| crystal | space group | case | theory | remark | result |
|---|---|---|---|---|---|
| trigonal KInBr3 (potassium indium bromide) | P-3, No. 147 | holes | r²SCAN + spin-orbit coupling | - | S at carrier concentration 1e+18 cm⁻³ and T = 300 K 627 μV/K; S at carrier concentration 1e+19 cm⁻³ and T = 300 K 429 μV/K; S at carrier concentration 1e+20 cm⁻³ and T = 300 K 233 μV/K; S at carrier concentration 1e+21 cm⁻³ and T = 300 K 64 μV/K |
| tetragonal intermetallic Rh2ZnIn | P4/mmm, No. 123 | - | r²SCAN+D3(BJ) | - | ΔHf -0.52 eV per atom |
| orthorhombic InTeS | Cmcm, No. 63 | 3 GPa | PBEsol+D3(BJ) | doubtful: the result may owe much to the strain of another method's geometry | D(E) averaged from about 0.2 eV below to about 0.2 eV above EF 0.192 states/eV per atom |
| La5AuSe8 | I-4 | - | HSE06 | - | computed energy gap 1.52 eV |
| Ti2PdC | R3m | - | r2SCAN | - | V/N 13.1 Å^3/atom |
| monoclinic AmCm3(PO4)4 | Cm, No. 8 | - | r2SCAN | - | average QTAIM atomic volume of Am 16.8 Å3; mean atomic basin volume of curium from Bader analysis 16.4 Å3; average QTAIM atomic volume of P 2.8 Å3; average QTAIM atomic volume of O 14.7 Å3 |
| tetragonal intermetallic MnPd14Sn | P4/mmm, No. 123 | - | r2SCAN | - | saturation magnetisation μ_0M_s 0.31 T; Fermi-level spin polarization -26 % |
| rutile-type ruthenium oxide | - | +4.5% shear deformation between [110] and [001] | HSE06 | - | D(E) averaged from about 0.2 eV below to about 0.2 eV above EF 0.182 states/eV per atom |